Simulation summary

Within band alignment (HSE06, as a correction to r2SCAN+rVV10), the double perovskite BiNaCs2Cl6(1 1 0) surface (against: GaAs) is found to have a barrier for electrons from GaAs by HSE06 of 1.14 eV, a barrier for holes from GaAs by HSE06 of 2.10 eV and a limiting barrier from GaAs by HSE06 of 1.14 eV.